C22H44N2O4 (P-1, #2)
functional: r2SCAN+rVV10
energy offset between the first and second valence bands: 0.01 eV